Computed values

Within DFT-HSE06, CsAlS$_2$ (C2/c) is found to have an average S-site bond length (2 nearest neighbors) of 2.253 angstrom.